Simulation summary

| Formula | Symmetry | Functional | Hull distance [meV/atom] | Cohesive energy (E_coh) [eV per atom] | ρ_calc [g/cc] | Spin-orbit-corrected formation energy per atom [eV per atom] |
|---|---|---|---|---|---|---|
| Rb2TaTe3 | P-1 | r²SCAN+rVV10 | 44 | 3.78 | 4.91 | -0.863 |